Formula; Space group; Method; Result
Na3LiC2O6; P-6m2; r2SCAN; "conventional cell volume 142.9 Å³; number of formula units Z 1; volume per atom 11.91 Å³"
PdCu2Sb2; P21/c; r2SCAN+rVV10; "unit cell volume 352.8 Å³; number of atoms in the cell 20"
Heusler Pd2MnAl; -; r2SCAN; unit cell volume (16 atoms) 232.8 Å³
Mg2SiO4 (magnesium orthosilicate); Cmc21; r2SCAN; cell volume (28 atoms) 242.0 Å³
Al5N2As2Sb; R3m; r2SCAN; volume of the unit cell (hexagonal axes, 30 atoms) 552.8 Å³
CsNbWO6; Cc; HSE06; "volume of the conventional unit cell 564.8 Å³; number of formula units Z 4"
Ag5GeO4; P21/c; HSE06; unit cell volume (40 atoms) 596.0 Å³
2H-copper gallium oxide; -; PBE; volume of the conventional unit cell (8 atoms) 92.49 Å³
Ag2Hg6BiSbO12; R-3; r2SCAN; "cell volume V (hexagonal axes, Z = 3) 1043 Å³; volume per atom 15.81 Å³"
HfAuCd2; F-43m; SCAN; "unit cell volume 303.4 Å³; number of atoms in the cell 16"
Ru2NiCu; R-3m; r2SCAN; "conventional cell volume (hexagonal axes) 149.5 Å³; number of atoms in the cell 12"
ScTaO4 (scandium tantalate); Cmc21; PBE; volume of the unit cell (24 atoms) 314.3 Å³
Mg3P2 (magnesium phosphide); P-3m1; PW91; "cell volume V 100.5 Å³; number of atoms in the cell 5; volume per atom 20.11 Å³"
Cs2NiCl6; Fm-3m; r2SCAN+U+rVV10; "conventional cell volume 1012 Å³; number of formula units Z 4"
Rb2NaCoH6; P-3m1; PBEsol; "unit cell volume 163.4 Å³; number of atoms in the cell 10"
TaSiC2; R3m; r2SCAN; "unit cell volume (hexagonal axes) 147.4 Å³; number of atoms in the cell 12"
Al2Ge9; Pmma; r2SCAN; "volume of the conventional unit cell 481.6 Å³; number of formula units Z 2"
TiTaC2; R3m; LDA; "cell volume (hexagonal axes) 125.8 Å³; number of atoms in the cell 12; volume per atom 10.48 Å³"
chalcopyrite copper indium telluride; -; r2SCAN; conventional cell volume (16 atoms) 485.1 Å³
BaHfRuAs2; I-4m2; mBEEF; volume of the conventional unit cell (10 atoms) 229.5 Å³
KAg2SbS4; I-42m; PBE; volume of the unit cell (16 atoms) 425.8 Å³
RbWF6; R-3; PBEsol; unit-cell volume (hexagonal axes, Z = 3) 401.3 Å³
CdHgTe2; Pmn21; PBEsol; "conventional cell volume 276.9 Å³; number of formula units Z 2"
CoSi (cobalt monosilicide); F-43m; revPBE; "volume of the conventional unit cell 133.2 Å³; number of formula units Z 4"